First-principles data

Within r²SCAN with HSE06 band edges, a Zn antisite on the In site in orthorhombic AlInO₄Zn [Cmcm] (in the growth that favours it most) (remark: further charges may be stable) is found to have an energy of formation for net charge 0 with the electron chemical potential at the VBM of 1.59 eV and an energy of formation for net charge -1 with the electron chemical potential at the VBM of 2.74 eV.
Within r²SCAN+rVV10 with HSE06 band edges, a Se-on-As substitution in rhombohedral Al₃As₅Ba₃ [R3̄c] (site 18e at 0.63 0 0.25, in the growth that favours it most) is found to have an energy of formation for net charge +1 with the electron chemical potential at the VBM of -0.26 eV, an energy of formation for net charge 0 with the electron chemical potential at the VBM of 1.59 eV and an energy of formation for net charge -1 with the electron chemical potential at the VBM of 3.45 eV.
Te vacancy in CuIn3P2Te2 [P-4m2] (in the growth that favours it most) was studied in r²SCAN+rVV10 with HSE06 band edges, where its energy of formation for net charge +2 with the electron chemical potential at the VBM equals 2.29 eV, its energy of formation for net charge 0 with the electron chemical potential at the VBM equals 1.45 eV, its energy of formation for net charge -1 with the electron chemical potential at the VBM equals 2.81 eV and its energy of formation for net charge -2 with the electron chemical potential at the VBM equals 3.72 eV.
Within r²SCAN with HSE06 band edges, a Ca antisite on the Sn site in perovskite CaO₃Sn (in the growth that favours it most) (remark: further charges may be stable) is found to have an energy of formation for net charge +2 with the electron chemical potential at the VBM of 3.04 eV, an energy of formation for net charge +1 with the electron chemical potential at the VBM of 3.81 eV, an energy of formation for net charge 0 with the electron chemical potential at the VBM of 4.98 eV, an energy of formation for net charge -1 with the electron chemical potential at the VBM of 5.32 eV and an energy of formation for net charge -2 with the electron chemical potential at the VBM of 7.04 eV.
A Mg-on-Cu substitution in hexagonal CaCuP [P6₃/mmc] (in the growth that favours it most) was studied in r²SCAN with HSE06 band edges, where its energy of formation for net charge +1 with the electron chemical potential at the VBM equals 1.16 eV and its energy of formation for net charge 0 with the electron chemical potential at the VBM equals 1.53 eV.
Within r²SCAN+rVV10 with HSE06 band edges, a Sn-on-In substitution in tetragonal AgIn₃P₂Se₂ [P4̄m2] (site 1d at 0 0 0.5, in the growth that favours it most) is found to have an energy of formation for net charge +1 with the electron chemical potential at the VBM of -0.04 eV and an energy of formation for net charge 0 with the electron chemical potential at the VBM of 0.89 eV.
Within r²SCAN with HSE06 band edges, the Ta interstitial in 4H-CSi (in the growth that favours it most) is found to have an energy of formation for net charge +5 with the electron chemical potential at the VBM of 5.91 eV, an energy of formation for net charge +4 with the electron chemical potential at the VBM of 5.95 eV, an energy of formation for net charge +3 with the electron chemical potential at the VBM of 6.32 eV, an energy of formation for net charge +2 with the electron chemical potential at the VBM of 7.47 eV, an energy of formation for net charge +1 with the electron chemical potential at the VBM of 9.22 eV and an energy of formation for net charge 0 with the electron chemical potential at the VBM of 11.71 eV.
The O vacancy in pyrochlore Ge₂O₇Y₂ [Fd3̄m] (site 48f at 0.42 0.12 0.12, in the growth that favours it most) was studied in r²SCAN with HSE06 band edges (remark: further charges may be stable), where its energy of formation for net charge +2 with the electron chemical potential at the VBM equals -4.47 eV, its energy of formation for net charge +1 with the electron chemical potential at the VBM equals -0.99 eV, its energy of formation for net charge 0 with the electron chemical potential at the VBM equals 2.37 eV, its energy of formation for net charge -1 with the electron chemical potential at the VBM equals 7.39 eV and its energy of formation for net charge -2 with the electron chemical potential at the VBM equals 12.54 eV.
A native Mg interstitial in orthorhombic BeMgO₂ [Pna2₁] (in the growth that favours it most) was studied in r²SCAN with HSE06 band edges (remark: further charges may be stable), where its energy of formation for net charge +2 with the electron chemical potential at the VBM equals -4.77 eV.
F on Se's site in Sb4Se3S3 [Pmc21] (site 2a at 0 0.05 0.69, in the growth that favours it most) was studied in r²SCAN+rVV10 with HSE06 band edges, where its energy of formation for net charge +1 with the electron chemical potential at the VBM equals -0.34 eV and its energy of formation for net charge -1 with the electron chemical potential at the VBM equals 2.21 eV.
Within r²SCAN with HSE06 band edges, N on Al's site in Ca3AlN3 [P21/c] (in the growth that favours it most) is found to have an energy of formation for net charge +2 with the electron chemical potential at the VBM of 1.76 eV, an energy of formation for net charge +1 with the electron chemical potential at the VBM of 3.56 eV, an energy of formation for net charge -1 with the electron chemical potential at the VBM of 6.38 eV, an energy of formation for net charge -2 with the electron chemical potential at the VBM of 8.15 eV, an energy of formation for net charge -3 with the electron chemical potential at the VBM of 10.75 eV and an energy of formation for net charge -4 with the electron chemical potential at the VBM of 13.54 eV.
Within r²SCAN+rVV10 with HSE06 band edges, a Ba-on-Cs substitution in monoclinic CsKS₃Zr [C2/c] (in the growth that favours it most) (remark: further charges may be stable) is found to have an energy of formation for net charge +1 with the electron chemical potential at the VBM of -1.55 eV and an energy of formation for net charge 0 with the electron chemical potential at the VBM of 0.70 eV.
Within r²SCAN with HSE06 band edges, the P vacancy in tetragonal CdMgP₄Si₂ [I4̄] (in the growth that favours it most) is found to have an energy of formation for net charge +3 with the electron chemical potential at the VBM of 0.94 eV, an energy of formation for net charge +2 with the electron chemical potential at the VBM of 1.24 eV, an energy of formation for net charge +1 with the electron chemical potential at the VBM of 1.58 eV, an energy of formation for net charge 0 with the electron chemical potential at the VBM of 2.60 eV, an energy of formation for net charge -1 with the electron chemical potential at the VBM of 4.05 eV and an energy of formation for net charge -2 with the electron chemical potential at the VBM of 6.44 eV.
Within r²SCAN with HSE06 band edges, an Al-on-Ge substitution in γ-Ge₃N₄ [Fd3̄m] (site 16d at 0.5 0.5 0.5, in equilibrium with the phases into which the crystal would decompose) (remark: further charges may be stable) is found to have an energy of formation for net charge 0 with the electron chemical potential at the VBM of 1.96 eV and an energy of formation for net charge -1 with the electron chemical potential at the VBM of 2.35 eV.
A N-on-Se substitution in rhombohedral Mg₄Se₃Te [R3m] (site 3a at 0 0 0.06, in the growth that favours it most) was studied in r²SCAN+rVV10 with HSE06 band edges, where its energy of formation for net charge 0 with the electron chemical potential at the VBM equals 2.20 eV and its energy of formation for net charge -1 with the electron chemical potential at the VBM equals 2.34 eV.
A Cu antisite on the Ag site in hexagonal AgAl₂CuO₄ [P6̄m2] (in the growth that favours it most) was studied in r²SCAN with HSE06 band edges, where its energy of formation for net charge 0 with the electron chemical potential at the VBM equals -0.02 eV.